formula, symmetry, method, remark, result
tetragonal Tl2HgSiTe4, I-42m, r²SCAN, -, total spin moment per formula unit 0.00 μB
cubic Zn7MnIn16O32, P-43m, r2SCANh, the magnetic order is undecided, net moment per formula unit 5.00 μB